tetragonal Ta5Si3(101)/trigonal Cs2PtC2(10-10) by r2SCAN+rVV10 (remark: this method failed a lab check: work of separation) -> ideal work of separation (W_sep) 1.17 J/m^2
K3ClBr2 (P-3m1, trigonal) by HSE06 hybrid DFT -> c33 22.96 GPa, c44 11.58 GPa, Hill-averaged Poisson ratio 0.264, longitudinal sound velocity v_l (polycrystalline) 3.281 km/s, transverse acoustic velocity v_T in polycrystalline form 1.857 km/s, θ_D from elastic constants 187.5 K
Ge2AsP (Aem2, orthorhombic), (2+2) SL by GGA-PBEsol -> V/N 18.7 Å³ per atom
Ba2SnTe3 (C2/c) by r2SCAN+rVV10 -> bulk/shear modulus ratio 2.05, longitudinal sound velocity 3.12 km/s, transverse sound velocity 1.70 km/s, average sound velocity 1.89 km/s, Debye temperature θ_D 164 K, κ_ph,min 0.31 W/m-K
MnSiO3 (C2/c, monoclinic) by r2SCAN+U and HSE06 -> maximum polar-mode LO frequency ω_LO 1105 cm^-1
YTl2RbI6 (R3, rhombohedral) by r2SCAN+rVV10 -> calculated bandgap energy 3.32 eV
Au4In2Sb (R-3m), (10-11) surface, 9.3 Å film by PET-MAD-S 1.6 (machine-learned potential) (remark: doubtful: the cells may differ in a second way, such as a distortion that only some of them made, so their differences needn't come from the stated change) -> surface formation energy 0.50 J/m^2
VRh (Cmmm), +4.5% biaxial strain in the (100) plane by HISS -> calculated bandgap energy 0.00 eV
C8H14Cl2Cu2N4S2 (P2_1/c, monoclinic) by r2SCAN meta-GGA -> r2SCAN band gap without spin-orbit coupling 1.53 eV
Au4RuY5 (P4/mmm, tetragonal) by r2SCAN meta-GGA -> g(E_F) 0.57 per eV per atom
NpRb3Se4 (P2/c, monoclinic) by r2SCAN+rVV10 -> occupation n_4p per Rb atom 6.0, barycentre of the filled part of the Rb 4p band referenced to the valence band edge E_v -10.41 eV, occupation n_6d per Np atom 2.5, occupation n_5f per Np atom 3.9, barycentre of the filled part of the Np 5f band referenced to the valence band edge E_v -0.88 eV, occupation n_4p per Se atom 4.7
KCaCl3 (Cmcm), neutral Cl vacancy (site 1 of 2), 30-atom cell, from the pure elements by SevenNet-l3i5 (machine-learned potential) -> defect formation enthalpy ΔH_f 2.75 eV
Cu2PbTl3F9 (C2, monoclinic) by r2SCAN+U -> occupation n_6s per Tl atom 1.9, barycentre of the filled part of the Tl 6s band referenced to the valence band edge E_v -2.20 eV, occupation n_6p per Tl atom 0.5, barycentre of the filled part of the Tl 6p band referenced to the valence band edge E_v -3.09 eV, occupation n_6s per Pb atom 1.8, barycentre of the filled part of the Pb 6s band referenced to the valence band edge E_v -4.54 eV
ReTiSeTe3 (P3m1, trigonal) by LDA (VWN) (remark: doubtful) -> highest spin moment of any atom 0.000 μB
GdKSe4 (P4/nbm, tetragonal) by r2SCAN+rVV10 -> largest spin magnetic moment in an atom-centered sphere 7.02 μB
hexagonal WN(10-10)/defect chalcopyrite ZnIn2Se4(100) by r2SCAN+rVV10 (remark: this method failed a lab check: work of separation) -> ideal work of separation (W_sep) 0.226 J/m^2
Cu4Ag5 (R3, rhombohedral), Au at the Ag position (site 1 of 3), 20% Au doping by r2SCAN meta-GGA -> lattice parameter along the a axis 4.823 Å, lattice parameter c 19.95 Å, average distance from the dopant site to its 12 nearest neighbors 2.778 Å, lattice volume change on a per-atom basis 0.270 %
HoSbO4 (P21/c) by r2SCAN meta-GGA -> first-neighbor distance r(Sb–O) 1.94 Å, first-neighbor distance r(Ho–O) 2.20 Å
InMgKS3 (Cmcm, orthorhombic) by vdW-DF3-opt2 -> calculated smallest valence-to-conduction band separation at the same k-point 2.20 eV
CsClF4 (I4/mcm, tetragonal) by r2SCAN shifted to the HSE06 gap -> RI at 589 nm (polarization ⊥ c) 1.55, refractive index n in the crystallographic c direction at λ = 589 nm 1.71
NbInSeS (P3m1, trigonal) by r2SCAN meta-GGA -> reflectance dip wavelength 720 nm, reflectivity at the dip 32 %
olivine-type Mn2SiS4 (Pnma) by r2SCAN meta-GGA -> enthalpy of formation -0.97 eV per atom
IrCoPrO6 (P312, trigonal) by r2SCAN+U -> conduction-band density-of-states effective mass 13 mₑ, conduction-band effective DOS at room temperature 1.2e+21 cm^-3, separation between the lowest conduction band and the next one of the same spin 0.07 eV, m_h 4.0 mₑ, density-of-states mass m_d* for holes 6.9 mₑ, effective valence band density of states (300 K) 4.6e+20 cm^-3
Sr2CuAu6Al (C2/m) by r2SCAN meta-GGA -> unscreened Drude plasma energy 4.14 eV, lowest unscreened intraband plasma energy over electric-field directions 3.43 eV, lowest plasmon frequency 8.15 eV, −ε′/ε″ (633 nm) 0.48, solar absorptance of an opaque sample 35 %, fraction of daylight transmitted by a 10-nm-thick film 32 %